DFT results

| Crystal | Space group | Theory | Result |
|---|---|---|---|
| AgCl6MnSnTl | R3 | DFT (r2SCAN) | energy of formation -1.14 eV per atom |
| BaSr2Pb3SeS5 | Cm | DFT (PBEsol) | bulk modulus 53 GPa |
| Ag9In4 | P-43m | DFT (r2SCAN) | elastic constant (C11) 142 GPa; elastic constant (C12) 62.0 GPa; elastic constant (C44) 36.9 GPa |
| Au4LaPd | P-6m2 | PBEsol+SOC | electron phonon coupling lambda 0.40; three lowest branches share of lambda 44 %; superconducting temperature 0.12 K; superconducting temperature anisotropic 0.14 K; superconducting temperature by McMillan's formula 0.13 K; superconducting temperature by Allen and Dynes formula 0.14 K |
| Ba2CuAu3Bi4 | P-4m2 | r²SCAN+rVV10 | permittivity at 633 nm (ε1) 2.7; permittivity at 633 nm (ε2) 18 |
| Al3C3Ta2Zr4 | C2/c | DFT (r2SCAN) | field gradient Vzz (Ta) 7.75 ×10²¹ V/m²; field gradient's asymmetry (Ta) 0.31; quadrupole coupling size (Ta) 594 MHz; highest NQR line (Ta) 126 MHz |
| AsGaO3 | R3m | DFT (r2SCAN) | hole mass (in the ab plane) 1.5 m_e; hole mass (along c) 3.5 m_e |
| BaSrSiS4 | P21/m | r²SCAN+rVV10 | hole mass (along b) 0.46 m_e; hole mass (along [101]) 4.5 m_e; hole mass (at 17° from [10−1]) 19 m_e |
| FeMoO6Sr2 | I4/m | DFT (r2SCAN) | site moments (Fe) 3.73 μB; site moments (Mo) -0.29 μB |
| AgSnF6 | P-1 | DFT (r2SCAN) | elastic constant (C24) -9.8 GPa; elastic constant (C25) 8.0 GPa; elastic constant (C26) -1.8 GPa; elastic constant (C34) 8.6 GPa; elastic constant (C35) -5.7 GPa; elastic constant (C36) -2.1 GPa |
| Cl2F5Mn2Rb3 | I4/mmm | r²SCAN+U | electron density of states mass 0.48 m_e; effective density of conduction states at 300 K 8.3e+18 per cm³; distance to the next conduction band of its spin 0.72 eV; hole mass 15 m_e; hole density of states mass 14 m_e; effective density of valence states at 300 K 1.3e+21 per cm³ |
| HgINa | I4/mmm | hybrid DFT (HSE06) | calculated band gap 0.00 eV |